First-principles data

Sc2CF2 (R-3m) by rev-vdW-DF2 => unit-cell volume (hexagonal axes) 198.1 Å³, number of formula units Z 3
Pb<sub>3</sub>Sn<sub>2</sub>STe<sub>4</sub> (C2/m, no. 12) by SevenNet-l3i5 (machine-learned potential) => conventional cell volume 649.0 Å³, number of atoms in the cell 20